- monoclinic Fe2NbS3 (P21/m, no. 11): r2SCAN+rVV10 Fermi-level density of states 0.18 per eV per atom
- monoclinic Sb4Se3Te3 (Cm, no. 8): HSE06+D3 formation energy -0.20 eV atom⁻¹
- hexagonal NiTe: HSE06 maximum absolute local magnetic moment on Ni (atomic-sphere integration) 1.09 μ_B
- orthorhombic Au6Cu5 (Immm, no. 71): r2SCAN N(EF) with SOC 0.30 per eV per atom
- monoclinic Mg2Sc3Zn2 (C2/m, no. 12): r2SCAN atomic volume 20.4 Å³/atom
- C15 Al2Lu: r2SCAN atomic volume 19.0 Å³/atom
- interface between tin(100) and aluminum fluoride (10−10): r2SCAN+rVV10 (remark: this method failed a lab check: a work of adhesion's change between two substrates) ideal work of separation (W_sep) 0.15 J m⁻², min(W_sep, 2γ_metal) 0.15 J m⁻², angle of contact 139 deg
- tetragonal In9LaY2 (P4/mmm, no. 123), Sn_In center (site 3 of 4), 1 of 18 replaced: r2SCAN electronic density of states near the Fermi level (within about 0.4 eV) 0.428 states/eV per atom